Simulation summary

According to PET-MAD-S 1.6 (machine-learned potential), NbPdGe [P6$_{3}$mc, No. 186] has a unit-cell volume of 96.80 Å³ and a number of atoms in the cell of 6.